DFT results

Compound, Symmetry, System, Theory, Remark, Result, measured
ScInSe2, R3m, "F_Se defect, site 3a at 0 0 0.4", r2SCAN+rVV10 with HSE06 band edges, further charges may be stable, transition level ε(-/+) measured from the VBM 0.09 eV; transition level ε(-/+) measured down from the CBM 0.31 eV, -
C49 TiSi2, Cmcm, -, r2SCAN meta-GGA, -, average linear coefficient of thermal expansion (CTE) at 100 K 3.5 ppm/°C; average linear coefficient of thermal expansion (CTE) at 200 K 7.8 ppm/°C; average linear coefficient of thermal expansion (CTE) at 300 K 9.5 ppm/°C; average linear coefficient of thermal expansion (CTE) at 400 K 10.2 ppm/°C; average linear coefficient of thermal expansion (CTE) at 500 K 10.5 ppm/°C; average linear coefficient of thermal expansion (CTE) at 700 K 10.9 ppm/°C, "TiSi2 (C49, Cmcm): linear thermal expansion coefficient = 10.9 10⁻⁶/K (343 to 643 K, from film stress on Si and sapphire substrates, substrate curvature)"
CsRbH2S2, Pm, -, TASK, -, calculated lowest direct bandgap 5.535 eV, -
La2CoCrO6, P21/c, -, r2SCAN+U, -, atomic volume 11.5 A^3/atom, -